{"compound": "Li1 N2 Nb1", "space_group": "R-3m, rhombohedral", "method": "DFT-r2SCAN", "unit cell volume (hexagonal axes) [Å³]": 124.9, "number of formula units Z": 3, "volume per atom [Å³]": 10.41}
{"compound": "Cd1 Hg2 S3", "space_group": "Cm, monoclinic", "method": "PET-MAD-S 1.6+D3(BJ) (machine-learned potential)", "cell volume V (Z = 4) [Å³]": 611.6}
{"compound": "Hf1 S1 Te1", "space_group": "C2/m, monoclinic", "method": "DFT (LDA)", "cell volume [Å³]": 308.0, "number of formula units Z": 4}
{"compound": "Ag2 Ga2 Y1", "space_group": "I4/mmm, tetragonal", "method": "DFT-HSE06", "unit cell volume (10 atoms) [Å³]": 198.3}
{"compound": "Cl12 In1 K4 Ta1", "space_group": "R-3m, rhombohedral", "method": "PET-MAD-S 1.6 (machine-learned potential)", "cell volume (hexagonal axes) [Å³]": 1558, "number of atoms in the cell": 54}
{"compound": "Ca3 P4 Zn2", "space_group": "C2/m, monoclinic", "method": "MACE-MPA-0 (machine-learned potential)", "cell volume [Å³]": 372.9, "number of atoms in the cell": 18}
{"compound": "Hf1 N1 Ti1", "space_group": "Cmmm, orthorhombic", "method": "r²SCAN+SOC", "unit cell volume [Å³]": 165.5, "number of formula units Z": 4}
{"compound": "P1 S1 V1", "space_group": "Immm, orthorhombic", "method": "DFT-PBE", "conventional cell volume (Z = 4) [Å³]": 171.1, "volume per atom [Å³]": 14.26}